compound & space group & functional & result \\
\hline
monoclinic PNO & No. 9 & N12 & unit cell volume (12 atoms) 154.6 Å³ \\
tetragonal AgRhHf$_{4}$ & No. 123 & TM & unit cell volume (Z = 1) 115.2 Å³ \\
orthorhombic Sn$_{2}$GeSi$_{5}$ & No. 38 & PBEsol & conventional cell volume 377.8 Å³; number of atoms in the cell 16 \\
monoclinic scandium(III) selenide (Sc$_{2}$Se$_{3}$) & No. 12 & LDA & conventional cell volume 454.7 Å³; number of atoms in the cell 20; volume per atom 22.74 Å³ \\
tetragonal ZnCa$_{2}$ & No. 139 & vdW-DF3-opt2 & unit cell volume (6 atoms) 174.2 Å³ \\
monoclinic Np$_{2}$CeK$_{3}$Se$_{6}$ & No. 12 & r2SCAN+rVV10 & unit cell volume 734.2 Å³; number of atoms in the cell 24 \\
orthorhombic CoSr$_{3}$N$_{3}$ & No. 63 & PBEsol & unit-cell volume 483.5 Å³; number of atoms in the cell 28 \\
monoclinic Pb$_{3}$BiP$_{3}$O$_{12}$ & No. 9 & HSE06 & cell volume V (76 atoms) 1151 Å³ \\